Crystal & Space group & Functional & Result \\
\hline
Sc6ZnBi2 & P-62m & r2SCAN & conventional cell volume 214.0 Å³; number of atoms in the cell 9 \\
AlGe$_{2}$Sb & I-42d, No. 122 & r2SCAN & conventional cell volume (16 atoms) 422.7 Å³ \\
AgAuZr$_{6}$ & Pm-3, No. 200 & r²SCAN+SOC & conventional cell volume 168.6 Å³; number of atoms in the cell 8 \\
CoF$_{6}$Pt & R-3, No. 148 & r2SCAN & conventional cell volume (hexagonal axes) 294.2 Å³; number of formula units Z 3 \\
LuTaS4 & P-4m2 & revPBE & conventional cell volume (Z = 1) 127.2 Å³; volume per atom 21.20 Å³ \\
Ni$_{9}$O$_{10}$Zn & P-1, No. 2 & r²SCAN+U & conventional cell volume 184.2 Å³; number of formula units Z 1 \\
ZrV4W & F-43m & HSE03 & conventional cell volume (24 atoms) 359.7 Å³ \\
CuAlTe$_{2}$ (copper aluminum ditelluride) & Pna2$_{1}$, No. 33 & r²SCAN+rVV10 & conventional cell volume (16 atoms) 432.6 Å³; volume per atom 27.04 Å³ \\
Ir$_{2}$PdPt$_{2}$ & I4/mmm, No. 139 & r2SCAN & conventional cell volume (Z = 2) 147.7 Å³ \\
BNb$_{2}$Sn & P6$_{3}$/mmc, No. 194 & r2SCAN & conventional cell volume 131.3 Å³; number of atoms in the cell 8 \\
Cr$_{2}$MnO$_{6}$Sn & R3, No. 146 & r²SCAN+U & conventional cell volume (hexagonal axes) 321.9 Å³; number of formula units Z 3 \\
CdEuPdZn & F-43m, No. 216 & MACE-MPA-0 (machine-learned potential) & conventional cell volume 348.9 Å³; number of formula units Z 4; volume per atom 21.81 Å³ \\
Cd$_{3}$PbSeTe$_{3}$ & Pmm2, No. 25 & PET-MAD-S 1.6 (machine-learned potential) & conventional cell volume (Z = 1) 290.4 Å³; volume per atom 36.31 Å³ \\
AsGeNi$_{6}$ & P4/mmm, No. 123 & PET-OMat-S (machine-learned potential) & conventional cell volume (Z = 1) 91.40 Å³; volume per atom 11.43 Å³ \\
GeSeSn$_{2}$Te$_{2}$ & P3m1, No. 156 & PET-MAD-S 1.6 (machine-learned potential) & conventional cell volume (Z = 1) 179.6 Å³ \\
Sb$_{2}$Se$_{3}$ (antimony selenide) & C2/m, No. 12 & PBE+D3(BJ) & conventional cell volume 522.3 Å³; number of atoms in the cell 20 \\